We ran PBEsol on layered lithium cobalt oxide and found that its volume of the unit cell (hexagonal axes) is 94.70 Å³, its number of formula units Z is 3 and its volume per atom is 7.891 Å³. When In4BrF3 (space group P1, triclinic) is calculated with r²SCAN+rVV10, the unit cell volume is 558.5 Å³ and the number of formula units Z is 3. When HfVN2 (space group P-6m2) is calculated with PBE, the conventional cell volume is 41.50 Å³, the number of atoms in the cell is 4 and the volume per atom is 10.38 Å³. When AlB5P6 (space group Amm2) is calculated with PBE+D3(BJ), the unit-cell volume is 390.2 Å³, the number of atoms in the cell is 24 and the volume per atom is 16.26 Å³. When Ti4InPbN2 (space group P-6m2, hexagonal) is calculated with PBEsol, the cell volume (8 atoms) is 115.9 Å³. When ZnIn3AsS4 (space group P1) is calculated with r2SCAN, the unit cell volume is 231.2 Å³ and the number of atoms in the cell is 9. We ran r2SCAN on ordered Na0.5Li0.5AuBr2 (space group P2/m, monoclinic) and found that its unit cell volume (8 atoms) is 233.1 Å³. When TaNb3As2P2 (space group Cm, monoclinic) is calculated with r2SCAN, the cell volume V is 267.2 Å³ and the number of formula units Z is 2. When rocksalt vanadium carbide (space group Fm-3m, cubic) is calculated with optB86b-vdW, the volume of the conventional unit cell is 71.37 Å³ and the number of atoms in the cell is 8. We ran PBE on Li2CuP (space group P63/mmc, hexagonal) and found that its conventional cell volume is 108.6 Å³, its number of atoms in the cell is 8 and its volume per atom is 13.57 Å³. When NaGaSnO4 (space group I-4, tetragonal) is calculated with PBEsol, the volume of the conventional unit cell is 224.1 Å³ and the number of atoms in the cell is 14. When ordered Mg0.6Hg0.2Zn0.2Te (space group R3m, rhombohedral) is calculated with PET-MAD-S 1.6 (machine-learned potential), the conventional cell volume (hexagonal axes, 30 atoms) is 990.4 Å³. When SrPb4Se5 (space group Immm, orthorhombic) is calculated with r²SCAN+rVV10, the unit cell volume is 586.2 Å³, the number of formula units Z is 2 and the volume per atom is 29.31 Å³. We ran PET-OMat-S (machine-learned potential) on MgZr3Pt2AuAl2 (space group Amm2, orthorhombic) and found that its unit cell volume is 335.1 Å³ and its number of formula units Z is 2. We ran r2SCAN on Tl2Pd3S4 (space group Fmmm) and found that its cell volume is 817.2 Å³ and its number of atoms in the cell is 36. We ran PBE on tin dioxide (space group I-4, tetragonal) and found that its volume of the conventional unit cell (Z = 8) is 583.3 Å³. We ran PET-OMat-S (machine-learned potential) on Co10Pd5Ni (space group Pm, monoclinic) and found that its unit cell volume is 198.3 Å³ and its number of formula units Z is 1. We ran r²SCAN+rVV10 on C8H12Cl4N4S2Zn (space group P-1, triclinic) and found that its cell volume is 769.4 Å³ and its number of formula units Z is 2. When Zr3PdCu2Al3 (space group P-62m, hexagonal) is calculated with PBEsol, the unit-cell volume is 149.2 Å³ and the number of formula units Z is 1. When LaInAl3 (space group I4mm, tetragonal) is calculated with r²SCAN+SOC, the volume of the unit cell (Z = 2) is 226.9 Å³. When W3GeSi5 (space group Fmm2, orthorhombic) is calculated with PET-OMat-S (machine-learned potential), the conventional cell volume is 502.3 Å³ and the number of formula units Z is 4. When ordered CuGe2Sb2.5As0.5 (space group Cm, monoclinic) is calculated with PBEsol, the conventional cell volume is 632.6 Å³ and the number of atoms in the cell is 24. When V2CoPd9 (space group P4/mmm, tetragonal) is calculated with r2SCAN, the unit cell volume (12 atoms) is 173.6 Å³ and the volume per atom is 14.47 Å³. We ran MACE-MPA-0 (machine-learned potential) on PdAuIn2 (space group Fm-3m, cubic) and found that its cell volume V is 309.7 Å³ and its number of atoms in the cell is 16.